First-principles data

* Pd9ZrMg2 (P4/mmm): DFT-r2SCAN Zr 4d PDOS at EF (states/eV/Zr atom) 0.61, Pd 4d PDOS at EF (states/eV/Pd atom) 0.81
* Ag3AuIn2 (Cmmm): DFT-r2SCAN Ag 4d PDOS at EF (states/eV/Ag atom) 0.052, Au 5d PDOS at EF (states/eV/Au atom) 0.075, In 5s PDOS at EF (states/eV/In atom) 0.13, In 5p PDOS at EF (states/eV/In atom) 0.43
* In2Sr (P6_3/mmc): DFT-r2SCAN Sr 4d PDOS at EF (states/eV/Sr atom) 0.12, In 5s PDOS at EF (states/eV/In atom) 0.015, In 5p PDOS at EF (states/eV/In atom) 0.072
* Sr2Ni16Ga (R3m): DFT-r2SCAN Sr 4d PDOS at EF (states/eV/Sr atom) 0.21, Ni 3d PDOS at EF (states/eV/Ni atom) 1.05, Ga 4s PDOS at EF (states/eV/Ga atom) 0.13, Ga 4p PDOS at EF (states/eV/Ga atom) 0.21
* La2RhIr4B4 (Fmmm): DFT-r2SCAN La 5d PDOS at EF (states/eV/La atom) 0.49, La 4f PDOS at EF (states/eV/La atom) 0.087, Rh 4d PDOS at EF (states/eV/Rh atom) 0.44, Ir 5d PDOS at EF (states/eV/Ir atom) 0.19, B 2p PDOS at EF (states/eV/B atom) 0.12
* Pd5AgAs (P4/mmm): DFT-r2SCAN Pd 4d PDOS at EF (states/eV/Pd atom) 0.27, Ag 4d PDOS at EF (states/eV/Ag atom) 0.14, As 4s PDOS at EF (states/eV/As atom) 0.085, As 4p PDOS at EF (states/eV/As atom) 0.41
* ZnNi5Fe6 (Cmmm): DFT-r2SCAN Fe 3d PDOS at EF (states/eV/Fe atom) 0.61, Ni 3d PDOS at EF (states/eV/Ni atom) 0.44, Zn 3d PDOS at EF (states/eV/Zn atom) 0.024
* Al4Zn4Sr3 (I-43m): DFT-r2SCAN Sr 4d PDOS at EF (states/eV/Sr atom) 0.52, Zn 3d PDOS at EF (states/eV/Zn atom) 0.012, Al 3p PDOS at EF (states/eV/Al atom) 0.35
* Nb3Te4Se2 (P3m1): r2SCAN+rVV10 Nb 4d PDOS at EF (states/eV/Nb atom) 0.89, Te 5s PDOS at EF (states/eV/Te atom) 0.005, Te 5p PDOS at EF (states/eV/Te atom) 0.11, Se 4p PDOS at EF (states/eV/Se atom) 0.14
* MoRh4Pt4 (I4/mmm): DFT-r2SCAN Mo 4d PDOS at EF (states/eV/Mo atom) 0.38, Rh 4d PDOS at EF (states/eV/Rh atom) 1.19, Pt 5d PDOS at EF (states/eV/Pt atom) 0.68
* SnCu2Na2S4 (C2/m): DFT-r2SCAN Cu 3d PDOS at EF (states/eV/Cu atom) 0.052, Sn 5s PDOS at EF (states/eV/Sn atom) 0.007, Sn 5p PDOS at EF (states/eV/Sn atom) 0.001, S 3p PDOS at EF (states/eV/S atom) 0.039
* SnInSc (P2_1/c): DFT-r2SCAN Sc 3d PDOS at EF (states/eV/Sc atom) 0.52, In 5s PDOS at EF (states/eV/In atom) 0.047, In 5p PDOS at EF (states/eV/In atom) 0.22, Sn 5s PDOS at EF (states/eV/Sn atom) 0.028, Sn 5p PDOS at EF (states/eV/Sn atom) 0.23
* Sn7Ag2Sr3 (P2/m): DFT-r2SCAN Sr 4d PDOS at EF (states/eV/Sr atom) 0.29, Ag 4d PDOS at EF (states/eV/Ag atom) 0.057, Sn 5s PDOS at EF (states/eV/Sn atom) 0.055, Sn 5p PDOS at EF (states/eV/Sn atom) 0.35
* K4AmNb5O15 (C2/m): DFT-r2SCAN Am 6d PDOS at EF (states/eV/Am atom) 0.018, Am 5f PDOS at EF (states/eV/Am atom) 0.99, Nb 4d PDOS at EF (states/eV/Nb atom) 0.65, O 2p PDOS at EF (states/eV/O atom) 0.021
* Ag3As2Se4 (C2/c): DFT-r2SCAN Ag 4d PDOS at EF (states/eV/Ag atom) 0.15, As 4s PDOS at EF (states/eV/As atom) 0.018, As 4p PDOS at EF (states/eV/As atom) 0.078, Se 4p PDOS at EF (states/eV/Se atom) 0.43
* Hf3NiAu2Al3 (P-62m): DFT-r2SCAN Hf 5d PDOS at EF (states/eV/Hf atom) 0.53, Ni 3d PDOS at EF (states/eV/Ni atom) 0.19, Au 5d PDOS at EF (states/eV/Au atom) 0.081, Al 3p PDOS at EF (states/eV/Al atom) 0.24
* BiPd14Ca (P4/mmm): DFT-r2SCAN Ca 3d PDOS at EF (states/eV/Ca atom) 0.11, Pd 4d PDOS at EF (states/eV/Pd atom) 1.15, Bi 6s PDOS at EF (states/eV/Bi atom) 0.10, Bi 6p PDOS at EF (states/eV/Bi atom) 0.39
* IrRu2Zr3 (P4/mmm): DFT-r2SCAN Zr 4d PDOS at EF (states/eV/Zr atom) 0.34, Ru 4d PDOS at EF (states/eV/Ru atom) 0.42, Ir 5d PDOS at EF (states/eV/Ir atom) 0.47
* AlPt4La2Si3 (P-4m2): DFT-r2SCAN La 5d PDOS at EF (states/eV/La atom) 0.72, La 4f PDOS at EF (states/eV/La atom) 0.074, Pt 5d PDOS at EF (states/eV/Pt atom) 0.30, Al 3p PDOS at EF (states/eV/Al atom) 0.49, Si 3p PDOS at EF (states/eV/Si atom) 0.38
* Pd5Ba2Ge4 (Fmmm): DFT-r2SCAN Ba 5d PDOS at EF (states/eV/Ba atom) 0.52, Pd 4d PDOS at EF (states/eV/Pd atom) 0.27, Ge 4s PDOS at EF (states/eV/Ge atom) 0.059, Ge 4p PDOS at EF (states/eV/Ge atom) 0.56
* Mg6Pd2Au (P-3m1): DFT-r2SCAN Pd 4d PDOS at EF (states/eV/Pd atom) 0.13, Au 5d PDOS at EF (states/eV/Au atom) 0.049
* AuAgBaSb2 (P4/nmm): r2SCAN+rVV10 Ba 5d PDOS at EF (states/eV/Ba atom) 0.22, Ag 4d PDOS at EF (states/eV/Ag atom) 0.094, Au 5d PDOS at EF (states/eV/Au atom) 0.16, Sb 5s PDOS at EF (states/eV/Sb atom) 0.033, Sb 5p PDOS at EF (states/eV/Sb atom) 0.57
* Ti2S3 (Cc): DFT-r2SCAN Ti 3d PDOS at EF (states/eV/Ti atom) 1.01, S 3p PDOS at EF (states/eV/S atom) 0.089
* antiperovskite SnCo3C: DFT-r2SCAN Co 3d PDOS at EF (states/eV/Co atom) 0.48, Sn 5s PDOS at EF (states/eV/Sn atom) 0.016, Sn 5p PDOS at EF (states/eV/Sn atom) 0.041, C 2p PDOS at EF (states/eV/C atom) 0.12
* CrVZr (Imma): DFT-r2SCAN Zr 4d PDOS at EF (states/eV/Zr atom) 1.01, V 3d PDOS at EF (states/eV/V atom) 1.26, Cr 3d PDOS at EF (states/eV/Cr atom) 0.77
* LaNi5As2 (Immm): DFT-r2SCAN La 5d PDOS at EF (states/eV/La atom) 0.40, La 4f PDOS at EF (states/eV/La atom) 0.077, Ni 3d PDOS at EF (states/eV/Ni atom) 0.86, As 4s PDOS at EF (states/eV/As atom) 0.028, As 4p PDOS at EF (states/eV/As atom) 0.42
* ZrSe (Pnma): DFT-r2SCAN Zr 4d PDOS at EF (states/eV/Zr atom) 0.55, Se 4p PDOS at EF (states/eV/Se atom) 0.037
* Hf3Ti (Pmm2): DFT-r2SCAN Hf 5d PDOS at EF (states/eV/Hf atom) 0.52, Ti 3d PDOS at EF (states/eV/Ti atom) 0.88
* PtPd2NaSi2 (Imm2): DFT-r2SCAN Pd 4d PDOS at EF (states/eV/Pd atom) 0.15, Pt 5d PDOS at EF (states/eV/Pt atom) 0.22, Si 3p PDOS at EF (states/eV/Si atom) 0.23
* Bi2CrZr4 (I4/mcm): DFT-r2SCAN Zr 4d PDOS at EF (states/eV/Zr atom) 0.23, Cr 3d PDOS at EF (states/eV/Cr atom) 0.079, Bi 6s PDOS at EF (states/eV/Bi atom) 0.003, Bi 6p PDOS at EF (states/eV/Bi atom) 0.073
* IrY3B7 (Cmcm): DFT-r2SCAN Y 4d PDOS at EF (states/eV/Y atom) 0.43, Ir 5d PDOS at EF (states/eV/Ir atom) 0.36, B 2p PDOS at EF (states/eV/B atom) 0.077
* Y12Co6Ga (Im-3): DFT-r2SCAN Y 4d PDOS at EF (states/eV/Y atom) 0.63, Co 3d PDOS at EF (states/eV/Co atom) 0.63, Ga 4s PDOS at EF (states/eV/Ga atom) 0.006, Ga 4p PDOS at EF (states/eV/Ga atom) 0.32